Calculated properties

potassium plumbate (K₂PbO₃) in P6₃/mcm by r2SCAN meta-GGA => m_n* parallel to the (001) plane 0.39 m_e, electron mass parallel to the c-axis 0.50 m_e